DFT results

PET-OMat-S (machine-learned potential) predicts that Zr2AlC MAX phase [P63/mmc] has a volume of the conventional unit cell of 139.1 Å³ and a number of atoms in the cell of 8.
DFT-r2SCAN predicts that O4PbSn [Cmmm] has a unit-cell volume (12 atoms) of 156.7 Å³.
r2SCAN+rVV10 predicts that Ag4Bi4Ca4ClGe4H3O3Se14 [P-1] has a unit cell volume (74 atoms) of 1605 Å³ and a volume per atom of 21.69 Å³.
EAM (force field) gives NiAg9 [P-6m2] a cell volume (Z = 1) of 166.9 Å³.
DFT-r2SCAN predicts that BiHfSnO6 [P42nm] has a unit cell volume (Z = 2) of 239.4 Å³ and a volume per atom of 13.30 Å³.
r2SCANh gives Cs2GePb [I-42d] a unit cell volume (64 atoms) of 2803 Å³.
DFT-r2SCAN gives CdHf2O5 [Cmcm] a unit-cell volume of 459.2 Å³, a number of atoms in the cell of 32 and a volume per atom of 14.35 Å³.
DFT-PBEsol gives GeHf2 [I4/mcm] a volume of the conventional unit cell of 226.3 Å³ and a number of formula units Z of 4.
DFT (LDA) gives AlCuSTe [I212121] a volume of the conventional unit cell (16 atoms) of 344.6 Å³.
r2SCAN+D3(BJ) gives monoclinic indium vanadate [C2/m] a unit-cell volume (Z = 8) of 658.3 Å³.
rev-vdW-DF2 predicts that TaSe2 (tantalum diselenide) [Fmm2] has a volume of the conventional unit cell (12 atoms) of 271.3 Å³.
PET-OMAD-S (machine-learned potential) gives Al2Hf4S [P-1] (remark: doubtful: it relaxed to a cell whose proportions differ from the given one's by over 8%) a cell volume V of 131.8 Å³ and a number of formula units Z of 1.